With HSE06, we obtain for a W–Zn defect pair (W_{In}–Zn_{Ga}) in IGZO (No. 10) (chemically ordered alloy) (remark: shallow levels aren't counted) a highest stable charge of 2 e and a lowest stable charge of 0 e. Calculations on an O–Sn defect pair (O_{N}–Sn_{Ga}) in gallium(III) nitride with HSE06 (remark: shallow levels aren't counted) yield a highest stable charge of 2 e and a lowest stable charge of 0 e. With HSE06, we obtain for Ag on Zn's site next to Mg on Zn's site in wurtzite ZnO (P63mc) (remark: shallow levels aren't counted) a highest stable charge of 1 e and a lowest stable charge of -1 e. With HSE06, we obtain for a Ge–N defect pair (Ge_{C}–N_{C}) in diamond (carbon) (remark: shallow levels aren't counted) a highest stable charge of 1 e and a lowest stable charge of -1 e. With HSE06, we obtain for a C–Ti defect pair (C_{O}–Ti_{In}) in bixbyite indium(III) oxide (remark: C_O–Ti_In(+7) has rearranged away from the named sites; the host may rearrange around C_O–Ti_In(+7); C_O–Ti_In(+7) may not be converged; shallow levels aren't counted) a highest stable charge of 7 e. Calculations on Sr on Zr's site next to interstitial F in monoclinic ZrO2 (P21/c) with HSE06 (remark: Sr_Zr–F_i(0) can rearrange into a lower defect; the host may rearrange around Sr_Zr–F_i(0); Sr_Zr–F_i can rearrange into a lower defect; shallow levels aren't counted) yield a highest stable charge of 0 e. Calculations on a Li–Li defect pair (Li_{Ga}–Li_{Ga}) in monoclinic gallium(III) oxide with HSE06 (remark: the host may rearrange around Li_Ga–Li_Ga(+2); shallow levels aren't counted) yield a highest stable charge of 2 e. With HSE06, we obtain for F on O's site next to Zn on Al's site in alpha-Al2O3 (R-3c) (remark: shallow levels aren't counted) a highest stable charge of 1 e and a lowest stable charge of -2 e.